Calculated properties

VFeB3 in Cmcm, temperature: 800
functional: PET-OMat, by classical dynamics at 300 K
linear thermal expansion coefficient at 300 K from molecular dynamics with a universal interatomic potential: 9.7 ppm/K

tetragonal Cs2BeTi3O8 in P-4m2, temperature: 1200
functional: PET-MAD, by classical dynamics at 300 K
linear thermal expansion coefficient at 300 K from molecular dynamics with a universal interatomic potential: 8.4 ppm/K